Simulation summary

a-Te-Ga-Se-Ge (30 at.% Ga, 16 at.% Se and 10 at.% Ge, balance Te) | r²SCAN+rVV10 (remark: a learned potential made the glass) | vibrational specific heat (harmonic, T = 100 K): 0.191 kJ/(kg K) | vibrational specific heat (harmonic, T = 150 K): 0.222 kJ/(kg K) | vibrational specific heat (harmonic, T = 200 K): 0.236 kJ/(kg K) | vibrational specific heat (harmonic, T = 250 K): 0.243 kJ/(kg K) | vibrational specific heat (harmonic, T = 300 K): 0.247 kJ/(kg K) | vibrational specific heat (harmonic, T = 400 K): 0.251 kJ/(kg K)
a-As-Se-S-Ag (23 at.% Se, 22 at.% S and 21 at.% Ag, balance As) | r²SCAN+rVV10 (remark: a learned potential made the glass) | vibrational specific heat (harmonic, T = 100 K): 0.234 kJ/(kg K) | vibrational specific heat (harmonic, T = 150 K): 0.279 kJ/(kg K) | vibrational specific heat (harmonic, T = 200 K): 0.301 kJ/(kg K) | vibrational specific heat (harmonic, T = 250 K): 0.314 kJ/(kg K) | vibrational specific heat (harmonic, T = 300 K): 0.321 kJ/(kg K) | vibrational specific heat (harmonic, T = 400 K): 0.329 kJ/(kg K)
amorphous zirconium bismuth titanium oxide (Zr<sub>0.5</sub>Bi<sub>0.3</sub>Ti<sub>0.2</sub>O<sub>1.85</sub>) | r²SCAN+rVV10 (remark: a learned potential made the glass) | vibrational specific heat (harmonic, T = 500 K): 0.434 kJ/(kg K) | vibrational specific heat (harmonic, T = 600 K): 0.447 kJ/(kg K)
W-Zr-Ta metallic glass (26 at.% Zr and 14 at.% Ta, balance W) | r2SCAN (remark: a learned potential made the glass) | vibrational specific heat (harmonic, T = 500 K): 0.154 kJ/(kg K) | vibrational specific heat (harmonic, T = 600 K): 0.155 kJ/(kg K)
amorphous Si65Sr35 oxide | r²SCAN+rVV10 (remark: a learned potential made the glass) | vibrational specific heat (harmonic, T = 100 K): 0.252 kJ/(kg K) | vibrational specific heat (harmonic, T = 150 K): 0.364 kJ/(kg K) | vibrational specific heat (harmonic, T = 200 K): 0.452 kJ/(kg K) | vibrational specific heat (harmonic, T = 250 K): 0.522 kJ/(kg K) | vibrational specific heat (harmonic, T = 300 K): 0.580 kJ/(kg K) | vibrational specific heat (harmonic, T = 400 K): 0.666 kJ/(kg K)
a-Hf<sub>25.1</sub>La<sub>15.4</sub>O<sub>31.5</sub>N<sub>27.9</sub> | r²SCAN+rVV10 (remark: a learned potential made the glass) | vibrational specific heat (harmonic, T = 500 K): 0.302 kJ/(kg K) | vibrational specific heat (harmonic, T = 600 K): 0.310 kJ/(kg K)
amorphous Co47Fe34B19 | r2SCAN (remark: a learned potential made the glass) | vibrational specific heat (harmonic, T = 100 K): 0.231 kJ/(kg K) | vibrational specific heat (harmonic, T = 150 K): 0.327 kJ/(kg K) | vibrational specific heat (harmonic, T = 200 K): 0.384 kJ/(kg K) | vibrational specific heat (harmonic, T = 250 K): 0.419 kJ/(kg K) | vibrational specific heat (harmonic, T = 300 K): 0.443 kJ/(kg K) | vibrational specific heat (harmonic, T = 400 K): 0.470 kJ/(kg K)
amorphous hafnium niobium silicon oxide (Hf<sub>0.61</sub>Nb<sub>0.34</sub>Si<sub>0.05</sub>O<sub>2.17</sub>) | r²SCAN+rVV10 (remark: a learned potential made the glass) | vibrational specific heat (harmonic, T = 500 K): 0.395 kJ/(kg K) | vibrational specific heat (harmonic, T = 600 K): 0.410 kJ/(kg K)
amorphous titanium tantalum zirconium oxide (Ti<sub>0.5</sub>Ta<sub>0.26</sub>Zr<sub>0.24</sub>O<sub>2.13</sub>) | r²SCAN+rVV10 (remark: a learned potential made the glass) | vibrational specific heat (harmonic, T = 500 K): 0.541 kJ/(kg K) | vibrational specific heat (harmonic, T = 600 K): 0.562 kJ/(kg K)
a-IGO (Ga:In = 68:32) | r²SCAN+rVV10 (remark: a learned potential made the glass) | vibrational specific heat (harmonic, T = 500 K): 0.514 kJ/(kg K) | vibrational specific heat (harmonic, T = 600 K): 0.531 kJ/(kg K)
amorphous Al-Zn-In-O (cation ratio Al:Zn:In = 40:34:26) | r²SCAN+rVV10 (remark: a learned potential made the glass) | vibrational specific heat (harmonic, T = 500 K): 0.608 kJ/(kg K) | vibrational specific heat (harmonic, T = 600 K): 0.631 kJ/(kg K)